Calculated properties

r2SCAN predicts that ZnFeIrO6 (space group P-31c, no. 163) has a formation energy from the elements of -1.1 eV atom⁻¹.